Simulation summary

crystal; symmetry; case; functional; result
Os3As2P4; P2/m; -; r²SCAN; "density 10.03 g/cm³; energy above competing phases 12 meV/atom; cohesive energy 5.34 eV/atom"
indium niobium sulfide InNbS2; P-6m2; -; r2SCAN+rVV10; "density 5.53 g/cm³; energy above competing phases -29 meV/atom; cohesive energy 4.95 eV/atom; states at Fermi level 0.35 per eV per atom"
uranium platinum germanide U3Pt4Ge4; Immm; -; r²SCAN; "density 14.10 g/cm³; energy above competing phases 69 meV/atom; cohesive energy 5.71 eV/atom"
Hg3MoO2F4; C2; no spin; r2SCAN+rVV10; "density 7.96 g/cm³; cohesive energy 3.54 eV/atom"